{"formula": "V2Ni9Pd intermetallic", "sg": "P4/mmm", "xc": "r2SCAN", "electrons per atom (filled shells, V 3d)": 3.9, "band centre from the Fermi level (filled shells, V 3d) [eV]": -2.89, "electrons per atom (filled shells, Ni 3d)": 8.8, "band centre from the Fermi level (filled shells, Ni 3d) [eV]": -2.23, "electrons per atom (filled shells, Pd 4d)": 9.4, "band centre from the Fermi level (filled shells, Pd 4d) [eV]": -3.39}
{"formula": "lanthanum copper gold silicide (La2CuAu3Si4)", "sg": "P-4m2", "xc": "r2SCAN", "electrons per atom (filled shells, Au 5d)": 9.5, "band centre from the Fermi level (filled shells, Au 5d) [eV]": -5.96, "electrons per atom (filled shells, Si 3p)": 3.0, "band centre from the Fermi level (filled shells, Si 3p) [eV]": -3.58}
{"formula": "barium manganese bismuth oxide (Ba2Mn3Bi2O2)", "sg": "I4/mmm", "xc": "r2SCAN", "electrons per atom (filled shells, Ba 5p)": 5.9, "band centre from the Fermi level (filled shells, Ba 5p) [eV]": -13.93, "electrons per atom (filled shells, Mn 3d)": 5.4, "band centre from the Fermi level (filled shells, Mn 3d) [eV]": -4.09, "electrons per atom (filled shells, Bi 6s)": 1.8, "band centre from the Fermi level (filled shells, Bi 6s) [eV]": -11.60}
{"formula": "Ra3Ga2Ge4O14", "sg": "P321", "xc": "r2SCAN", "electrons per atom (filled shells, Ge 4p)": 1.0, "band centre from the valence band top (filled shells, Ge 4p) [eV]": -4.81, "electrons per atom (filled shells, O 2p)": 5.1, "band centre from the valence band top (filled shells, O 2p) [eV]": -2.73}
{"formula": "Sc5Zn2Bi intermetallic", "sg": "I4/mcm", "xc": "r2SCAN", "electrons per atom (filled shells, Sc 3d)": 2.0, "band centre from the Fermi level (filled shells, Sc 3d) [eV]": -1.42, "electrons per atom (filled shells, Zn 3d)": 9.9, "band centre from the Fermi level (filled shells, Zn 3d) [eV]": -7.29, "electrons per atom (filled shells, Bi 6s)": 1.7, "band centre from the Fermi level (filled shells, Bi 6s) [eV]": -11.78}
{"formula": "C10H9N3O2S", "sg": "P-1", "xc": "r2SCAN+rVV10", "electrons per atom (filled shells, C 2p)": 2.8, "band centre from the valence band top (filled shells, C 2p) [eV]": -4.87, "electrons per atom (filled shells, H 1s)": 0.7, "band centre from the valence band top (filled shells, H 1s) [eV]": -5.93, "electrons per atom (filled shells, O 2p)": 4.8, "band centre from the valence band top (filled shells, O 2p) [eV]": -3.51}
{"formula": "NaLiHg2Cl6", "sg": "R-3", "xc": "r2SCAN+rVV10", "electrons per atom (filled shells, Hg 5d)": 9.9, "band centre from the valence band top (filled shells, Hg 5d) [eV]": -5.06, "electrons per atom (filled shells, Cl 3p)": 5.6, "band centre from the valence band top (filled shells, Cl 3p) [eV]": -1.28}
{"formula": "scandium platinum zinc silicide (Sc3PtZn3Si2)", "sg": "P-62m", "xc": "r2SCAN", "electrons per atom (filled shells, Si 3p)": 3.7, "band centre from the Fermi level (filled shells, Si 3p) [eV]": -2.82}
{"formula": "NbRh6Ga5 intermetallic", "sg": "Immm", "xc": "r2SCAN", "electrons per atom (filled shells, Nb 4d)": 3.9, "band centre from the Fermi level (filled shells, Nb 4d) [eV]": -3.95, "electrons per atom (filled shells, Rh 4d)": 8.4, "band centre from the Fermi level (filled shells, Rh 4d) [eV]": -3.23, "electrons per atom (filled shells, Ga 4s)": 1.0, "band centre from the Fermi level (filled shells, Ga 4s) [eV]": -8.09}
{"formula": "Tl2SiS3", "sg": "P-1", "xc": "r2SCAN+rVV10", "electrons per atom (filled shells, Tl 6s)": 1.9, "band centre from the valence band top (filled shells, Tl 6s) [eV]": -3.96, "electrons per atom (filled shells, Tl 6p)": 0.9, "electrons per atom (filled shells, Si 3p)": 2.2, "electrons per atom (filled shells, S 3p)": 4.6, "band centre from the valence band top (filled shells, S 3p) [eV]": -2.42}
{"formula": "Ti4PdIn", "sg": "P4/mmm", "xc": "r2SCAN", "electrons per atom (filled shells, In 5p)": 2.5, "band centre from the Fermi level (filled shells, In 5p) [eV]": -3.08}
{"formula": "barium palladium arsenide (BaPd3As2)", "sg": "C2/m", "xc": "r2SCAN", "electrons per atom (filled shells, Ba 5p)": 6.0, "band centre from the Fermi level (filled shells, Ba 5p) [eV]": -13.66, "electrons per atom (filled shells, Pd 4d)": 9.3, "band centre from the Fermi level (filled shells, Pd 4d) [eV]": -3.17, "electrons per atom (filled shells, As 4s)": 1.7, "band centre from the Fermi level (filled shells, As 4s) [eV]": -11.43}
{"formula": "Mg3In4Sn4", "sg": "C2/m", "xc": "r2SCAN", "electrons per atom (filled shells, Sn 5p)": 2.9, "band centre from the Fermi level (filled shells, Sn 5p) [eV]": -2.84}
{"formula": "CsMgAt3", "sg": "P63/mmc", "xc": "r2SCAN+rVV10", "electrons per atom (filled shells, Cs 5p)": 6.0, "band centre from the valence band top (filled shells, Cs 5p) [eV]": -8.13, "electrons per atom (filled shells, At 6p)": 5.6, "band centre from the valence band top (filled shells, At 6p) [eV]": -1.54}
{"formula": "Sr2Pd3AsP2", "sg": "Immm", "xc": "r2SCAN", "electrons per atom (filled shells, P 3p)": 3.9, "band centre from the Fermi level (filled shells, P 3p) [eV]": -3.77}
{"formula": "thallium cobalt uranium selenide (TlCoUSe3)", "sg": "Cmcm", "xc": "r2SCAN+rVV10", "electrons per atom (filled shells, U 5f)": 2.9, "band centre from the valence band top (filled shells, U 5f) [eV]": -0.60, "electrons per atom (filled shells, Se 4p)": 4.5, "band centre from the valence band top (filled shells, Se 4p) [eV]": -3.08}
{"formula": "aluminum tin sulfide (AlSnS2)", "sg": "C2/c", "xc": "r2SCAN+rVV10", "electrons per atom (filled shells, Al 3p)": 1.6, "electrons per atom (filled shells, Sn 5s)": 1.7, "band centre from the valence band top (filled shells, Sn 5s) [eV]": -6.55, "electrons per atom (filled shells, Sn 5p)": 2.0, "band centre from the valence band top (filled shells, Sn 5p) [eV]": -3.26, "electrons per atom (filled shells, S 3p)": 4.7}
{"formula": "TiTe", "sg": "P63/mmc", "xc": "r2SCAN", "electrons per atom (filled shells, Ti 3d)": 3.0, "band centre from the Fermi level (filled shells, Ti 3d) [eV]": -1.52, "electrons per atom (filled shells, Te 5s)": 1.7, "band centre from the Fermi level (filled shells, Te 5s) [eV]": -12.27, "electrons per atom (filled shells, Te 5p)": 4.6, "band centre from the Fermi level (filled shells, Te 5p) [eV]": -4.00}
{"formula": "RhPt5", "sg": "C2/m", "xc": "r2SCAN", "electrons per atom (filled shells, Rh 4d)": 8.1, "band centre from the Fermi level (filled shells, Rh 4d) [eV]": -2.76, "electrons per atom (filled shells, Pt 5d)": 8.9, "band centre from the Fermi level (filled shells, Pt 5d) [eV]": -3.50}
{"formula": "AuAsSe", "sg": "Cm", "xc": "r2SCAN+rVV10", "electrons per atom (filled shells, Se 4p)": 4.4, "band centre from the Fermi level (filled shells, Se 4p) [eV]": -4.04}
{"formula": "Ti2Mn2Co2GeSi", "sg": "P-4m2", "xc": "r2SCAN", "electrons per atom (filled shells, Ge 4s)": 1.3, "band centre from the valence band top (filled shells, Ge 4s) [eV]": -10.21, "electrons per atom (filled shells, Ge 4p)": 3.2, "band centre from the valence band top (filled shells, Ge 4p) [eV]": -4.49, "electrons per atom (filled shells, Si 3p)": 3.1, "band centre from the valence band top (filled shells, Si 3p) [eV]": -4.41}
{"formula": "In15GaBi4", "sg": "P4/mmm", "xc": "r2SCAN+rVV10", "electrons per atom (filled shells, In 5s)": 1.4, "band centre from the Fermi level (filled shells, In 5s) [eV]": -4.44, "electrons per atom (filled shells, In 5p)": 1.6, "band centre from the Fermi level (filled shells, In 5p) [eV]": -3.75, "electrons per atom (filled shells, Ga 4s)": 1.4, "band centre from the Fermi level (filled shells, Ga 4s) [eV]": -5.01}
{"formula": "MgVAsO6", "sg": "P-31c", "xc": "r2SCAN", "electrons per atom (filled shells, V 3d)": 2.8, "band centre from the valence band top (filled shells, V 3d) [eV]": -3.47, "electrons per atom (filled shells, As 4s)": 0.6, "band centre from the valence band top (filled shells, As 4s) [eV]": -8.96, "electrons per atom (filled shells, As 4p)": 1.1, "band centre from the valence band top (filled shells, As 4p) [eV]": -5.42}
{"formula": "C5H14AsF3O2P2", "sg": "P-1", "xc": "r2SCAN+rVV10", "electrons per atom (filled shells, F 2p)": 5.6, "band centre from the valence band top (filled shells, F 2p) [eV]": -3.83}
{"formula": "Sc6Ni2Pd", "sg": "Immm", "xc": "r2SCAN", "electrons per atom (filled shells, Sc 3d)": 1.9, "band centre from the Fermi level (filled shells, Sc 3d) [eV]": -1.47, "electrons per atom (filled shells, Ni 3d)": 8.9, "band centre from the Fermi level (filled shells, Ni 3d) [eV]": -2.31, "electrons per atom (filled shells, Pd 4d)": 9.3, "band centre from the Fermi level (filled shells, Pd 4d) [eV]": -3.64}
{"formula": "sodium bismuth cadmium fluoride (NaBiCd2F8)", "sg": "I4/mmm", "xc": "r2SCAN", "electrons per atom (filled shells, Bi 6s)": 1.9, "band centre from the valence band top (filled shells, Bi 6s) [eV]": -6.99, "electrons per atom (filled shells, Bi 6p)": 0.9, "band centre from the valence band top (filled shells, Bi 6p) [eV]": -3.74, "electrons per atom (filled shells, Cd 4d)": 10, "band centre from the valence band top (filled shells, Cd 4d) [eV]": -5.60}
{"formula": "La8CoGa2 intermetallic", "sg": "C2/m", "xc": "r2SCAN", "electrons per atom (filled shells, Ga 4s)": 1.2, "band centre from the Fermi level (filled shells, Ga 4s) [eV]": -5.86, "electrons per atom (filled shells, Ga 4p)": 2.1, "band centre from the Fermi level (filled shells, Ga 4p) [eV]": -1.37}
{"formula": "silver manganese zirconium oxide (Ag3Mn4ZrO12)", "sg": "Im-3", "xc": "r2SCAN+U", "electrons per atom (filled shells, O 2p)": 5.0, "band centre from the Fermi level (filled shells, O 2p) [eV]": -4.19}
{"formula": "CaPb2TeO6", "sg": "P21/c", "xc": "r2SCAN", "electrons per atom (filled shells, Te 5p)": 1.2, "band centre from the valence band top (filled shells, Te 5p) [eV]": -5.21, "electrons per atom (filled shells, O 2p)": 5.1, "band centre from the valence band top (filled shells, O 2p) [eV]": -2.33}
{"formula": "MgCrRh6 intermetallic", "sg": "P4/mmm", "xc": "r2SCAN", "electrons per atom (filled shells, Cr 3d)": 4.9, "band centre from the Fermi level (filled shells, Cr 3d) [eV]": -2.42, "electrons per atom (filled shells, Rh 4d)": 8.3, "band centre from the Fermi level (filled shells, Rh 4d) [eV]": -2.77}
{"formula": "La2NiPt3Zn4 intermetallic", "sg": "P-4m2", "xc": "r2SCAN", "electrons per atom (filled shells, Pt 5d)": 9.2, "band centre from the Fermi level (filled shells, Pt 5d) [eV]": -3.44, "electrons per atom (filled shells, Zn 3d)": 10, "band centre from the Fermi level (filled shells, Zn 3d) [eV]": -7.39}
{"formula": "Cs2PaCl7", "sg": "C2/c", "xc": "r2SCAN+rVV10", "electrons per atom (filled shells, Cs 5p)": 6.0, "band centre from the valence band top (filled shells, Cs 5p) [eV]": -6.15, "electrons per atom (filled shells, Pa 6d)": 2.5, "electrons per atom (filled shells, Pa 5f)": 1.5, "band centre from the valence band top (filled shells, Pa 5f) [eV]": -1.41, "electrons per atom (filled shells, Cl 3p)": 5.4}